DFT results

CaAg₂Te₂ (P3̄m1) by hybrid DFT (HSE06) -> unit cell volume (5 atoms) 139.0 Å³
α-cristobalite silica by DFT (PBEsol) -> unit cell volume 179.2 Å³, number of atoms in the cell 12, volume per atom 14.93 Å³
CsPSSe2 (Immm) by DFT (PBEsol) -> unit cell volume 636.6 Å³, number of atoms in the cell 20, volume per atom 31.83 Å³
δ-yttrium dihydride by vdW-DF-cx -> unit cell volume 137.4 Å³, number of atoms in the cell 12
Sr₂Co₂O₅ (Pbam) by r2SCAN+U -> unit cell volume 227.3 Å³, number of formula units Z 2
VMn₂Co (Fm3̄m) by MACE-MPA-0 (machine-learned potential) -> unit cell volume 189.6 Å³, number of atoms in the cell 16
chalcopyrite AgGaSe2 (I-42d) by hybrid DFT (HSE06) -> unit cell volume 401.2 Å³, number of atoms in the cell 16, volume per atom 25.07 Å³
MnCo₂CuN (P4/mmm) by DFT (PBEsol) -> unit cell volume 50.46 Å³, number of formula units Z 1, volume per atom 10.09 Å³